Simulation summary

formula  symmetry  case  functional  result
Cs₂TlAsO₃  R3m  temperature: 300, carriers: holes, doping: 19  DFT-r2SCAN  second-best-axis μ_p at room temperature computed with AMSET 17 cm2/V·s; polar optical phonon (POP) fraction of intrinsic hole scattering at room temperature 99 %; inverse hole lifetime due to polar phonons in the impurity-free crystal at room temperature 190.2 per ps; hole mobility at p = 10¹⁹ cm⁻³ and 300 K (AMSET) 37 cm2/V·s; p-type conductivity at p = 10¹⁹ cm⁻³ and 300 K (AMSET) 59 S/cm; dimensionless figure of merit at room temperature, optimized over hole concentration, for an assumed phonon thermal conductivity 0.08
Mg₂P₂Se₆  P3̄1m  temperature: 300, carriers: holes, doping: 19  DFT-r2SCAN  second-best-axis μ_p at room temperature computed with AMSET 52 cm2/V·s; polar optical phonon (POP) fraction of intrinsic hole scattering at room temperature 99 %; inverse hole lifetime due to polar phonons in the impurity-free crystal at room temperature 54.0 per ps; hole mobility at p = 10¹⁹ cm⁻³ and 300 K (AMSET) 33 cm2/V·s; p-type conductivity at p = 10¹⁹ cm⁻³ and 300 K (AMSET) 53 S/cm; dimensionless figure of merit at room temperature, optimized over hole concentration, for an assumed phonon thermal conductivity 0.30
rhombohedral CsGeCl₃  R3m  temperature: 300, carriers: holes, doping: 18  DFT-r2SCAN  second-best-axis μ_p at room temperature computed with AMSET 35 cm2/V·s; polar optical phonon (POP) fraction of intrinsic hole scattering at room temperature 95 %; carrier mobility from AMSET for p-type doping of 10¹⁸ holes/cm³ at room temperature 62 cm2/V·s; electrical conductivity at room temperature and a hole concentration of 10¹⁸ cm⁻³ (AMSET) 10 S/cm; deformation potential E_def of the valence band 5.1 eV; high-frequency dielectric constant used as input to AMSET 3.9
Rb₂PtSe₂  Immm  temperature: 300, bands: hse06, carriers: holes, doping: 19  AMSET (r²SCAN's bands fitted to HSE06's, with spin-orbit coupling)  second-best-axis μ_p at room temperature computed with AMSET 3 cm2/V·s; polar optical phonon (POP) fraction of intrinsic hole scattering at room temperature 98 %; inverse hole lifetime due to polar phonons in the impurity-free crystal at room temperature 274.7 per ps; p-type conductivity at p = 10¹⁹ cm⁻³ and 300 K (AMSET) 12 S/cm; AMSET-predicted Seebeck coefficient α at n_h = 10¹⁹ cm⁻³ and T = 300 K 479 uV/K; maximum p-type power factor along the best axis at room temperature from AMSET 57.1 μW/(cm K²)